Simulation summary

Li₃LuY₂As₄ (space group R3̄m)
functional: r2SCAN meta-GGA
net magnetization: 0.00 μB per atom

Na₈(O₂)(PO₄)₂ (space group P1̄)
functional: DFT (PBEsol)
net magnetization: 0.00 μB per atom

Fe₃Br₂Cl₄ (space group P31m)
functional: r²SCAN+rVV10
net magnetization: 0.00 μB per atom

Cu₃ScS₃ (space group R3̄)
functional: r2SCAN meta-GGA
net magnetization: 0.00 μB per atom

PdPbPo (space group P2₁3)
functional: r²SCAN+rVV10
net magnetization: 0.00 μB per atom

Na₂Ag₄S₃ (space group C2/m)
functional: r2SCAN meta-GGA
net magnetization: 0.00 μB per atom

ScAg2Al (space group Fm-3m)
functional: DFT (PBE)
net magnetization: 0.00 μB per atom

LaSnSb₂ (space group C222₁)
functional: r²SCAN+rVV10
net magnetization: 0.00 μB per atom